Task: estimate the DFT-r2SCAN result for SiTeS (P2$_{1}$/c).
Answer: net magnetic moment 0.00 μB per formula unit

Q: What does DFT-r2SCAN give for Ti$_{2}$Fe$_{3}$P (P6$_{3}$/mmc)?
A: The net magnetic moment is 4.59 μB per formula unit.